Calculated properties

compound & space group & case & theory & remark & result \\
\hline
Hg₂MgS₃ & Cmc2₁, no. 36 & holes & r2SCAN+SOC & The undoped crystal's own electrons and holes change the coefficient by 10 μV/K or more up to 10¹⁸ per cm³ at 900 K, and the second set's often at heavier doping and lower temperature too. Those values hang on the gap, and on giving electrons and holes the same relaxation time. r2SCAN usually makes a gap too narrow. HSE06 gives these bands a gap of 1.74 eV & highest power factor over relaxation time (with a coefficient of at least 100 microvolt per K, 300 K) 10 ×10¹⁰ W/(m K² s) \\
ScCuSrTe₂S & Cmcm, no. 63 & holes & r2SCAN+SOC & The undoped crystal's own electrons and holes change the coefficient by 10 μV/K or more up to 10¹⁸ per cm³ at 600 K and up to 10¹⁹ at 900 K, and the second set's often at heavier doping and lower temperature too. Those values hang on the gap, and on giving electrons and holes the same relaxation time. r2SCAN usually makes a gap too narrow. HSE06 gives these bands a gap of 0.90 eV & highest power factor over relaxation time (with a coefficient of at least 100 microvolt per K, 300 K) 3.6 ×10¹⁰ W/(m K² s) \\
GaScSr₂S₅ & Cmc2₁, no. 36 & electrons & r2SCAN+SOC & - & highest power factor over relaxation time (300 K) 5.3 ×10¹⁰ W/(m K² s); highest power factor over relaxation time (600 K) 15 ×10¹⁰ W/(m K² s); highest power factor over relaxation time (900 K) 24 ×10¹⁰ W/(m K² s) \\
CsAsF₆ & R3̄, no. 148 & holes & HSE06+SOC & The holes are so heavy that they may hop rather than move in bands, which the calculation assumes & highest power factor over relaxation time (300 K) 5.8 ×10¹⁰ W/(m K² s); highest power factor over relaxation time (600 K) 5.2 ×10¹⁰ W/(m K² s); highest power factor over relaxation time (900 K) 4.3 ×10¹⁰ W/(m K² s) \\
Cu₂O₃ & Fdd2, no. 43 & electrons & HSE06+SOC & - & highest power factor over relaxation time (300 K) 14 ×10¹⁰ W/(m K² s); highest power factor over relaxation time (600 K) 31 ×10¹⁰ W/(m K² s); highest power factor over relaxation time (900 K) 47 ×10¹⁰ W/(m K² s) \\
Ga₅AuTe₈ & C2, no. 5 & holes & r2SCAN+SOC & The undoped crystal's own electrons and holes change the coefficient by 10 μV/K or more up to 10¹⁸ per cm³ at 300 K, up to 10¹⁹ at 600 K and up to 10²⁰ at 900 K, and the second set's often at heavier doping and lower temperature too. Those values, of which some even have their sign reversed, hang on the gap, and on giving electrons and holes the same relaxation time. r2SCAN usually makes a gap too narrow. HSE06 gives these bands a gap of 0.44 eV & highest power factor over relaxation time (with a coefficient of at least 100 microvolt per K, 300 K) 7.1 ×10¹⁰ W/(m K² s) \\
β-Ba₃YB₃O₉ & - & holes & r2SCAN+SOC & The holes are so heavy that they may hop rather than move in bands, which the calculation assumes & highest power factor over relaxation time (300 K) 11 ×10¹⁰ W/(m K² s); highest power factor over relaxation time (600 K) 11 ×10¹⁰ W/(m K² s); highest power factor over relaxation time (900 K) 9.5 ×10¹⁰ W/(m K² s) \\
VBiSr₂O₆ & Cmc2₁, no. 36 & electrons & HSE06+SOC & - & highest power factor over relaxation time (300 K) 10 ×10¹⁰ W/(m K² s); highest power factor over relaxation time (600 K) 16 ×10¹⁰ W/(m K² s); highest power factor over relaxation time (900 K) 18 ×10¹⁰ W/(m K² s) \\
AlIn₇P₈ & F4̄3m, no. 216 & electrons & HSE06+SOC & - & highest power factor over relaxation time (with a coefficient of at least 100 microvolt per K, 600 K) 3.5 ×10¹⁰ W/(m K² s) \\
SnAgAsTe₃ & P2₁/m, no. 11 & electrons & HSE06+SOC & - & highest power factor over relaxation time (300 K) 17 ×10¹⁰ W/(m K² s); highest power factor over relaxation time (600 K) 40 ×10¹⁰ W/(m K² s); highest power factor over relaxation time (900 K) 62 ×10¹⁰ W/(m K² s) \\
KAuS₂O₈ & C2/c, no. 15 & holes & HSE06+SOC & The holes are so heavy that they may hop rather than move in bands, which the calculation assumes & highest power factor over relaxation time (300 K) 9.7 ×10¹⁰ W/(m K² s); highest power factor over relaxation time (600 K) 10 ×10¹⁰ W/(m K² s); highest power factor over relaxation time (900 K) 9.3 ×10¹⁰ W/(m K² s) \\
Ba2Zr3O8 & C2/m & electrons & r2SCAN+SOC & - & highest power factor over relaxation time (300 K) 7.8 ×10¹⁰ W/(m K² s); highest power factor over relaxation time (600 K) 25 ×10¹⁰ W/(m K² s); highest power factor over relaxation time (900 K) 38 ×10¹⁰ W/(m K² s) \\